Ba₂LaRhO₆ (Fm-3m, No. 225) | DFT (r2SCAN) | 11 component of the elastic stiffness tensor in Voigt notation 259 GPa | 12 component of the elastic stiffness tensor in Voigt notation 70.3 GPa | 44 component of the elastic stiffness tensor in Voigt notation 29.8 GPa
double perovskite Ba₂CuOsO₆ | hybrid DFT (HSE06) | highest spin magnetic moment among all atomic sites 1.378 μB
A15 V₃Pd | DFT (r2SCAN) | unit cell dimension a 4.781 angstrom; vs expt.: a = 4.816 Å (Cr3Si type)
SrAl₂GeO₆ (C2/c, No. 15), fluorine substitutional on oxygen (FO), crystallographic site 8f, atomic coordinates (0.18, 0.02, 0.08) | r2SCAN with HSE06 band edges (remark: further charges may be stable) | unpaired electron number in the q = +1 state 0.00 | unpaired electron number in the q = 0 state 1
ordered In₂.₅Ga₀.₅Sn₂ (P4/mmm, No. 123) | DFT (r2SCAN) | In 5s contribution to N(E_F) in states per eV per In atom 0.13 | In 5p contribution to N(E_F) in states per eV per In atom 0.27 | Ga 4s contribution to N(E_F) in states per eV per Ga atom 0.12 | Ga 4p contribution to N(E_F) in states per eV per Ga atom 0.39 | Sn 5s contribution to N(E_F) in states per eV per Sn atom 0.078 | Sn 5p contribution to N(E_F) in states per eV per Sn atom 0.50
CdZnGe₂P₄ (001) (I-4, No. 82), outermost layer half a plane of P, subsurface ZnGe, from the bulk band edges | hybrid DFT (HSE06) | surface electron affinity (EA) 4.03 eV
CaZrV₂O₈ (I-4m2, No. 119), holmium substitutional on calcium (Ho_Ca) | r2SCAN with HSE06 band edges (remark: further charges may be stable) | spectral width of the emission at T = 300 K (h⁺ capture, initial q = 0) 0.72 eV
GdScCu4 (Pmna) | SevenNet-l3i5 (machine-learned potential) | V/N 16.9 Å³/atom
K₃P₆N₁₁ (P4₁32, No. 213), potassium self-interstitial (Kᵢ) | hybrid DFT (HSE06) | (1+/0) donor level above the valence band 5.05 eV | (1+/0) donor level below the conduction band 0.34 eV
Sr₁₀(PO₄)₆S (P-3, No. 147) | DFT (r2SCAN) | avg. Bader vol. (Sr) 17.1 Å3 | avg. Bader vol. (P) 2.8 Å3 | avg. Bader vol. (O) 15.7 Å3 | avg. Bader vol. (S) 34.4 Å3
chalcopyrite MgSiAs₂, magnesium vacancy (VMg) | the study of a defect (r2SCAN, against HSE06's band edges, with one trapped carrier's self-interaction removed) | ΔH_f of the defect at E_F = E_VBM + E_g/2 in its most favorable growth limit 1.66 eV
Cr2B5 (P-3m1) | DFT (r2SCAN) | compression modulus 283 GPa
Ba₂AgAu₃As₄ (P-4m2, No. 115) | DFT (r2SCAN) | V/N 23.3 Å³/atom
ZnBeSe2 (Pmc21) | r2SCAN + spin-orbit coupling | SO split-off energy 0.40 eV | hole-band spin splitting 0.00 meV | valence-band spin-splitting coefficient α 0.14 eV Å | conduction-electron spin splitting 0.00 meV | spin-splitting parameter α of the conduction band 0.06 eV Å
C₃H₇O₈Yb (P-1, No. 2) | r2SCAN+rVV10 shifted to the HSE06 gap | photon energy at which the direct absorption coefficient reaches 1 μm⁻¹ 4.80 eV | calculated excess of the optical onset over the energy gap 0.02 eV | direct optical absorption coefficient α at λ = 589 nm 0.00 per μm | ideal solar cell efficiency for a 0.5 μm thick absorber with direct absorption only 0.0 %
P63/mmc Tb(10-11) on P63/mmc Ru2B3(10-12) | r2SCAN+rVV10 | W_sep 4.09 J/m2 | shortest distance across the interface 2.50 angstrom | ΔΦ (Tb relative to Ru₂B₃) -1.83 eV
Ca2ZnSbN (P4/mmm) | r2SCAN + spin-orbit coupling (remark: The undoped crystal's own electrons and holes change the coefficient by 10 μV/K or more up to 10²¹ per cm³ at 300 K, up to 10²¹ at 600 K and up to 10²¹ at 900 K, and the second set's often at heavier doping and lower temperature too. Those values hang on the overlap, and on giving electrons and holes the same relaxation time. r2SCAN can close a real gap. HSE06 gives these bands no gap) | undoped thermopower S at 300 K with relaxation time inversely proportional to the DOS -14 μV/K | undoped thermopower S at 600 K with relaxation time inversely proportional to the DOS -30 μV/K | undoped thermopower S at 900 K with relaxation time inversely proportional to the DOS -34 μV/K
SbAsO₃ (P2₁/c, No. 14), 2D sheet, thickness 1 layer | rVV10 | cleavage energy E_cl 0.44 J/m2
LaPdGe₂Si (I4mm, No. 107) | DFT (r2SCAN) | frequency of the lowest Γ-point optical mode (negative values denote imaginary frequencies) 95.32 cm-1
P4/nmm ZrSiS(001) on Pm-3m CsHgF3(100) | r2SCAN+rVV10 | shortest distance across the interface 2.04 angstrom | interfacial dipole 0.20 eV
MgScSe2 (P-3m1) | DFT (r2SCAN) | G-modulus 45.2 GPa | elastic modulus 113 GPa | lateral contraction ratio ν 0.25 | density 4.61 g/cm^3 | hydrostatic bulk modulus 75.7 GPa | universal anisotropy index A^U 0.32
ZnPtF₆ (R-3, No. 148) | DFT (r2SCAN) | 11 component of the elastic stiffness tensor in Voigt notation 66.7 GPa | 12 component of the elastic stiffness tensor in Voigt notation 10.6 GPa | 13 component of the elastic stiffness tensor in Voigt notation 39.4 GPa | 33 component of the elastic stiffness tensor in Voigt notation 93.1 GPa | 44 component of the elastic stiffness tensor in Voigt notation 44.0 GPa | 14 component of the elastic stiffness tensor in Voigt notation -19.0 GPa
Cd4SbAsCl2 (I-4) | DFT (r2SCAN) | ΔH_f -0.54 eV per atom
Ni0.5Mg0.5MoO4 (P2/c), random alloy | r2SCAN+U | energy of mixing 0.9 meV per atom | interaction parameter Ω 0.021 eV per shared site | net spin magnetic moment per atom 0.00 μB/atom | density 5.19 g/cm^3 | (V − V_Vegard)/V_Vegard -0.1 %
MgLiCuSnS₄ (I-4, No. 82) | hybrid DFT (HSE06) | frequency of the lowest Γ-point optical mode (negative values denote imaginary frequencies) 83.36 cm-1
LuCoSn (Pnma, No. 62) | DFT (r2SCAN) | magnitude of the Co quadrupole coupling constant 41.9 MHz | frequency of the uppermost Co NQR line 8.64 MHz | EFG V_zz (Sn) 6.37 ×10²¹ V/m² | quadrupole asymmetry parameter for tin 0.41
NaVF₄ (P2₁/c, No. 14) | r2SCAN+U shifted to the HSE06 gap | refractive index in the long-wavelength limit 1.48 | high-frequency relative permittivity 2.18 | RI at 589 nm 1.49 | double refraction at long wavelengths 0.060 | optical birefringence at 589 nm 0.068 | Abbe's number 42
TiZrTaSe₆ (P3m1, No. 156), (0001) in-plane biaxial strain of -1.5% | GAM | density of electronic states g(E) within roughly 0.2 eV on either side of the Fermi level 0.397 states/eV per atom
Ba₂Fe₆O₁₁ (Pnnm, No. 58) | r2SCAN+U | G-modulus 39.4 GPa | elastic modulus 104 GPa | lateral contraction ratio ν 0.32 | density 4.88 g/cm^3 | hydrostatic bulk modulus 97.7 GPa | universal anisotropy index A^U 0.48
rhombohedral Sb2Te3 (R-3m), Ni substituting for Sb, 1 in 14 | r2SCAN0 (remark: doubtful) | calculated largest energy gap near the Fermi level 0.582 eV | calculated energy separation between the highest filled and lowest empty states 0.582 eV; vs expt.: undoped Sb2Te3 (rhombohedral, R-3m): band gap 0.3 eV
FeNi₃ (P4/mmm, No. 123) | DFT (r2SCAN) | plasma frequency ω_p 6.94 eV | rms Fermi velocity ⟨v_F²⟩^(1/2) 3.94 ×10⁵ m/s | interconnect figure of merit ρλ 5.98 ×10⁻¹⁶ Ω m² | lowest plasma frequency ω_p 6.25 eV | highest plasma frequency ω_p in any direction 7.25 eV | resistivity scaling figure of merit ρλ for the best axis 5.10 ×10⁻¹⁶ Ω m²
Cr₂Si (I4/mmm, No. 139) | r2SCAN+rVV10 | net magnetization 0.00 μB/atom